Calculated properties

- Fe2Pt9Zn (P4/mmm): r²SCAN energy above hull 0.0 meV/atom, cohesive energy 5.49 eV/atom, states at Fermi level 0.76 per eV per atom, unenhanced Sommerfeld coefficient 21.5 mJ/(mol K²), density 18.23 g/cm³, formation energy with spin-orbit coupling -0.308 eV/atom
- τ-ZrH₂P₂O₈: r²SCAN isochoric heat capacity (50 K) 39 J/(mol K), isochoric heat capacity (100 K) 84 J/(mol K), isochoric heat capacity (200 K) 151 J/(mol K), isochoric heat capacity (298 K) 194 J/(mol K), isochoric heat capacity (600 K) 261 J/(mol K), isochoric heat capacity (1000 K) 290 J/(mol K)